DFT results

Compound, Space group, Functional, Remark, Total spin moment [μB per formula unit]
K3La2V3O12, Ia-3d, DFT-r2SCAN, -, 0.00
FeRh2In3, P4/mmm, DFT-HSE06, not the ground state, 2.30
LaAsO3, Pnma, r²SCAN+rVV10, -, 0.00
LaLuTiO5, P2_1/c, DFT-HSE06, -, 0.00
CaFeNiAs2, I-4m2, PBEsol+SOC, not the ground state, 1.85
CoAg, Pm-3m, DFT-r2SCAN, another spin order may be lower, 1.95
Heusler Rh2CuSn, Fm-3m, DFT-r2SCAN, -, 0.00
BiCuInSe4, Imma, r²SCAN+rVV10, -, 0.00
CsRh2S2, I4/mmm, DFT-PBE, -, 0.00
NdGeTaO6, P312, r²SCANh, 4f moments left out, 0.00
FeMnPtNi, Pmmm, DFT-PBE, not the ground state, 5.68
LaBN2, I4/mcm, r²SCAN+rVV10, -, 0.00
Mn3Nb6O11, P-3m1, r²SCAN+U, -, 0.00
NaBaAlH6, F-43m, DFT-r2SCAN, -, 0.00
Ca2LaGaS5, P4/mmm, DFT-r2SCAN, -, 0.00
Sb2O2(SeO4), C2/c, DFT-HSE06, -, 0.00
double perovskite Y2MnNiO6, -, PBE+U, -, 5.0
MgAl2As2Te, Cmc2_1, DFT-r2SCAN, -, 0.00
Na2(BH4)Cl, P-3m1, r²SCAN+rVV10, -, 0.00
SrCu2GeS4, I-42m, HSE06+D3, -, 0.00
NiB, Cmcm, r²SCAN+rVV10, -, 0.00
rhombohedral LaGaO3, R-3c, DFT-r2SCAN, -, 0.00
MnO2, I4_1/amd, DFT-r2SCAN, -, 0.00
Co2NiCu3As3, P63/mmc, r²SCAN+rVV10, the magnetic order is undecided, 0.00